Calculated properties

Zr2Cu4ZnAl intermetallic in #164; PET-OMat-S (machine-learned potential); bulk modulus B 123 GPa
rubidium copper oxide (RbCuO2) in #63; r2SCAN+U; bulk modulus B 38 GPa
Pd2AlPb3 intermetallic in #42; DFT-r2SCAN; bulk modulus B 71 GPa
rhombohedral Bi in R-3m; DFT (LDA); bulk modulus B 44 GPa; vs observed: bulk modulus 31.5 GPa (I)
Bi3SbTe6 in #11; r2SCAN+D4; bulk modulus B 24 GPa
barium copper oxide (BaCu6O4) in #98; r2SCAN+U; bulk modulus B 76 GPa
RuCo3Ni2 in P3m1; PET-OMat-S (machine-learned potential); bulk modulus B 195 GPa
YHf2N3 in P-3m1; PET-OMat-S (machine-learned potential); bulk modulus B 220 GPa
NbVNi6 intermetallic in #25; DFT-r2SCAN; bulk modulus B 234 GPa
Ag2Ga2TeS3 in C2; DFT-r2SCAN; bulk modulus B 59 GPa
Cd3Pt6CoNi2 in C2/m; DFT-PBEsol; bulk modulus B 203 GPa
LiSnH in P21/m; DFT-r2SCAN; bulk modulus B 24 GPa
CdC2O4·3H2O in P-1; r2SCAN+rVV10; bulk modulus B 32 GPa
Mg4SSe3 in #25; DFT-PBEsol; bulk modulus B 50 GPa
Zr4Ti3 intermetallic in #176; DFT-r2SCAN; bulk modulus B 101 GPa
SrAuCuGe2 in I-4m2; DFT-HSE06; bulk modulus B 77 GPa
niobium tungsten silicide (NbW2Si6) in #21; PET-MAD-S 1.6 (machine-learned potential); bulk modulus B 189 GPa
beryllium zinc telluride (BeZn4Te5) in #82; PET-MAD-S 1.6 (machine-learned potential); bulk modulus B 49 GPa
La3AsS6 in Cmc21; r2SCAN+rVV10; bulk modulus B 47 GPa
Cd5Se4Te in #82; DFT-r2SCAN; bulk modulus B 49 GPa
titanium tungsten nitride (Ti2WN4) in #65; DFT-r2SCAN; bulk modulus B 226 GPa
ZrW2 intermetallic in #194; DFT-HSE06; bulk modulus B 229 GPa
CrVO4-type thallium(III) phosphate; DFT-r2SCAN; bulk modulus B 75 GPa
LaMgAg2 in R-3m; DFT-r2SCAN; bulk modulus B 56 GPa
Ba6IrAu intermetallic in #12; r2SCAN+rVV10; bulk modulus B 12 GPa
LaMo5 intermetallic in #123; DFT-PBEsol; bulk modulus B 156 GPa
Zr4RhCu intermetallic in #65; DFT-r2SCAN; bulk modulus B 129 GPa
Sr2CaPd8Pt in R-3m; DFT-r2SCAN; bulk modulus B 113 GPa
Mg2Pt2Sn intermetallic in #71; DFT-r2SCAN; bulk modulus B 108 GPa
Ag3SiTe4 in #121; MACE-MPA-0 (machine-learned potential); bulk modulus B 34 GPa
Ca2Ga2Sn intermetallic in #65; DFT-r2SCAN; bulk modulus B 44 GPa
CaCu3Pt3O8 in R3; DFT-r2SCAN; bulk modulus B 179 GPa